First-principles data

With HSE06 hybrid DFT, we obtain for silver aluminum telluride (AgAlTe2) (space group Pmn21, #31) (remark: doubtful: it includes the strain energy of another functional's geometry) an energy per atom referenced to the I-42d atomic arrangement of 85.17 meV/atom.